Calculated properties

Within r2SCAN+rVV10, F-43m GaAs(100) on F-43m AlAs(100), fit 2 (remark: this method missed its lab check) is found to have a barrier height for electrons going from AlAs to GaAs of -0.20 eV. Measurements on the interface of GaAs with AlAs find a conduction band offset of 0.29 eV (AlAs's edge is the higher, 300 K).
Within r2SCAN+rVV10, antifluorite Na₂O(111) on top of hexagonal WSe₂(0001) is found to have an interface separation energy of 0.32 J/m^2, a shortest interfacial contact distance of 3.06 Å and an interface dipole Δ of -1.04 eV.
Ca₂IrPdZn (space group Imm2, #44) was studied in DFT (r2SCAN), where its Drude plasma frequency in the a direction equals 4.5 eV, its ωp (E ∥ b) equals 3.6 eV and its c-axis plasma frequency equals 4.7 eV.
Within DFT (r2SCAN), HfN₅Ti₅ (space group C2/m, #12) is found to have an elastic stiffness constant C44 of 135 GPa, an elastic stiffness constant C55 of 156 GPa, an elastic stiffness constant C66 of 128 GPa, an elastic stiffness constant C15 of -15.2 GPa, an elastic stiffness constant C25 of 7.1 GPa and an elastic stiffness constant C35 of 13.2 GPa.
Ga₂S₂Se (space group Cc, #9) was studied in DFT (r2SCAN), where its phonon cutoff frequency equals 422 cm⁻¹, its ωLO,max at Γ equals 422 cm⁻¹, its average phonon frequency ⟨ω⟩ equals 204 cm⁻¹, its TD derived from the average phonon frequency equals 391 K, its maximum phonon gap width Δω_max equals 28 cm⁻¹ and its zero-point energy equals 37.9 meV per atom.
Ga₂SiTe (space group I4̄2d, #122) was studied in hybrid DFT (HSE06), where its theoretical smallest direct gap equals 1.56 eV and its theoretical band gap with SOC equals 1.29 eV.
Hf₂O₈SiSn (space group Immm, #71) was studied in hybrid DFT (HSE06), where its mean atomic volume equals 11.2 Å^3/atom.
CdSn₂Y (space group P4/mmm, #123) was studied in hybrid DFT (HSE06), where its N(E) within ~0.2 eV of EF equals 0.408 states/eV per atom, its ⟨vF⟩ equals 7.293 10⁵ m/s, its polycrystalline shear modulus in the Voigt-Reuss-Hill approximation equals 21.92 GPa, its Young's modulus E in the Hill approximation equals 58.88 GPa, its stiffness matrix element C11 equals 80.20 GPa and its stiffness matrix element C12 equals 59.00 GPa.
TlCr3Se5 (space group C2/m) was studied in DFT (r2SCAN), where its per-atom electron population of the occupied Tl(6s) states equals 1.9, its occupied Tl 6s band centre relative to the VBM equals -5.21 eV, its per-atom electron population of the occupied Tl(6p) states equals 0.9, its per-atom electron population of the occupied Cr(3d) states equals 4.7, its occupied Cr 3d band centre relative to the VBM equals -2.36 eV and its per-atom electron population of the occupied Se(4p) states equals 4.6.
Within r2SCAN+U, CaMn₄O₈ (space group P1̄, #2) is found to have an electron effective mass m* of 1.70 m0.
ZrAgZn (space group C2/m) was studied in DFT (r2SCAN), where its N(EF) equals 0.58 per eV per atom.
Within DFT (r2SCAN), MnW₈ (space group I4/mmm, #139) is found to have a worst-axis ρ0λ of 12.1 ×10⁻¹⁶ Ω m² and a degree of transport spin polarisation of -18 %.
Within DFT (r2SCAN), the (010) surface plane of D0a Cu₃Ti (2 Cu termination above TiCu) is found to have a WF of 4.70 eV.
Au₂SnSr₂ (space group Immm, #71) was studied in DFT (r2SCAN), where its K0 equals 53 GPa.
Within hybrid DFT (HSE06), NaScVCl6 (space group P-31c) is found to have a maximum absolute local magnetic moment on V (atomic-sphere integration) of 2.50 μ_B.
O₂Pb (space group I4/m, #87) was studied in G₀W₀@r2SCAN (with r2SCAN's spin-orbit coupling added), where its theoretical direct bandgap Eg,dir (G0W0 with SOC) equals 1.61 eV and its theoretical difference between the direct and fundamental band gaps (G0W0+SOC) equals 0.21 eV.